Sc5GaS4 (space group I4/m); r2SCAN+rVV10; unit cell volume 364.0 Å³; number of atoms in the cell 20
PtNiCuAl3 (space group #156); DFT (LDA); unit cell volume (Z = 1) 76.06 Å³
Sr2CaZn3Sn4 (space group #115); DFT (r2SCAN); unit cell volume 267.0 Å³; number of atoms in the cell 10
CoAuNi2Ge4 (space group Pm); MACE-MPA-0 (machine-learned potential); unit cell volume (8 atoms) 118.6 Å³; volume per atom 14.83 Å³
Ti3Ru2Al (space group #123); DFT (r2SCAN); unit cell volume 89.35 Å³; number of formula units Z 1
Mn2Ni4Au2N (space group #139); DFT (PBEsol) (remark: not the ground state); unit cell volume (Z = 2) 212.4 Å³
Rb2Pt3Se4 (space group Fmmm); DFT (LDA); unit cell volume (36 atoms) 909.4 Å³; volume per atom 25.26 Å³
Zn4Cd4S4Se3Te (space group #6); DFT (PBE); unit cell volume (16 atoms) 406.3 Å³; volume per atom 25.39 Å³
Sc4GaN5 (space group #12); DFT (PBEsol); unit cell volume 217.6 Å³; number of atoms in the cell 20
ZrSi (space group #65); DFT (PBE); unit cell volume 72.63 Å³; number of formula units Z 2
Cs4BiTaH12 (space group P-3m1); PW91; unit cell volume (18 atoms) 361.7 Å³; volume per atom 20.09 Å³
Zr6CN2 (space group #162); MACE-MPA-0 (machine-learned potential); unit cell volume 149.8 Å³; number of atoms in the cell 9